Computed values

PET-OMat-S (machine-learned potential) run on L12 Fe3Pt (Pm-3m) finished: volume of the unit cell (4 atoms) = 52.23 Å³, volume per atom = 13.06 Å³
GFN1-xTB (tight binding) run on Si4Ge2CSn (P3m1) finished: volume of the unit cell = 161.5 Å³, number of atoms in the cell = 8
r²SCAN+D4 run on aluminum nitride (AlN) (F-43m) finished: volume of the conventional unit cell (8 atoms) = 82.78 Å³
GFN1-xTB (tight binding) run on Mo1 Nb1 Se8 W2 (Pmm2) finished: unit cell volume = 223.8 Å³, number of formula units Z = 1
r²SCAN+rVV10 run on Ba1 Ga1 Ni1 Zn1 (R3m) finished: conventional cell volume (hexagonal axes) = 269.9 Å³, number of formula units Z = 3
DFT-r2SCAN run on Cl3 Er5 O10 Se2 (C2/m) finished: cell volume V (Z = 2) = 624.8 Å³
r²SCAN+rVV10 run on Al3 O16 Tl1 V4 (R-3) finished: volume of the unit cell (hexagonal axes) = 1843 Å³, number of formula units Z = 6, volume per atom = 12.80 Å³
DFT (LDA) run on beta-strontium cyanamide finished: volume of the conventional unit cell (hexagonal axes) = 195.4 Å³, number of atoms in the cell = 12, volume per atom = 16.29 Å³
DFT-r2SCAN run on Ca2 O5 Y2 (P-3m1) finished: unit cell volume = 749.0 Å³, number of formula units Z = 6
DFT-HSE06 run on TlFeS2 (Ima2) finished: volume of the unit cell = 410.7 Å³, number of formula units Z = 4
PET-OMat-S (machine-learned potential) run on Hg2 Pb1 (Fd-3m) finished: conventional cell volume = 671.2 Å³, number of atoms in the cell = 24
PET-MAD-S 1.6 (machine-learned potential) run on Ga1 Ge2 In2 S6 Sc1 (C2) finished: unit-cell volume = 521.1 Å³, number of atoms in the cell = 24
DFT-PBEsol run on Co1 Cu1 Ru1 Ti3 (P4mm) finished: unit cell volume (Z = 1) = 81.58 Å³, volume per atom = 13.60 Å³
DFT-r2SCAN run on fluorite-type bismuth tetroxide finished: unit cell volume = 161.9 Å³, number of atoms in the cell = 12
PET-OMat-S (machine-learned potential) run on Hg4 S2 Se1 Te1 (C2/m) finished: volume of the unit cell = 389.6 Å³, number of atoms in the cell = 16, volume per atom = 24.35 Å³
DFT-r2SCAN run on Ti2NiCu3Al2 (Pn-3m) finished: volume of the unit cell = 209.6 Å³, number of atoms in the cell = 16
DFT-r2SCAN run on Ca2 F4 Sb1 (R-3m) finished: volume of the unit cell (hexagonal axes) = 719.9 Å³, number of atoms in the cell = 42, volume per atom = 17.14 Å³
DFT-r2SCAN run on Ca2Ir3AgSn4 (P-4m2) finished: volume of the conventional unit cell (Z = 1) = 220.6 Å³
DFT-r2SCAN run on Hf1 P1 Se1 (P4/nmm) finished: cell volume V (Z = 2) = 120.2 Å³
GFN1-xTB (tight binding) run on Ga3 O6 Sc1 (R3) finished: cell volume (hexagonal axes, Z = 3) = 302.3 Å³, volume per atom = 10.08 Å³
MS0 run on H1 Na1 S1 Zn1 (R-3m) finished: cell volume V (hexagonal axes, Z = 6) = 397.7 Å³
PBE+U run on double perovskite Sm2MnNiO6 finished: volume of the unit cell = 231.2 Å³, number of atoms in the cell = 20
r²SCAN+rVV10 run on Cl1 Cu1 Hg1 P1 (P2_1/c) finished: conventional cell volume = 348.2 Å³, number of formula units Z = 4
DFT-r2SCAN run on Al2 Ga1 P4 Sc1 (Pm) finished: cell volume V (Z = 2) = 347.9 Å³
HISS run on Al6 Sr1 Zn4 (P-6m2) finished: unit cell volume (11 atoms) = 199.6 Å³
Stillinger-Weber (force field) run on Cd4 Hg1 S5 (R3m) finished: unit cell volume (hexagonal axes) = 746.8 Å³, number of formula units Z = 3
DFT-HSE06 run on vacancy-ordered double perovskite rubidium hexachlorotitanate (Fm-3m) finished: unit cell volume = 1039 Å³, number of atoms in the cell = 36
r²SCAN+rVV10 run on silicon carbide (SiC) (P-6m2) finished: volume of the conventional unit cell = 56.04 Å³, number of atoms in the cell = 4, volume per atom = 14.01 Å³
DFT-PBEsol run on Ag1 Sb3 (R-3m) finished: unit cell volume (hexagonal axes) = 305.9 Å³, number of atoms in the cell = 12
rSCAN run on palladium diphosphide (PdP2) (Pa-3) finished: conventional cell volume = 188.9 Å³, number of atoms in the cell = 12
DFT-r2SCAN run on Pd1 V5 (P4/mmm) finished: volume of the conventional unit cell = 81.32 Å³, number of formula units Z = 1, volume per atom = 13.55 Å³
DFT-r2SCAN run on Mg1 O2 Zn1 (I4_1/amd) finished: conventional cell volume = 152.2 Å³, number of formula units Z = 4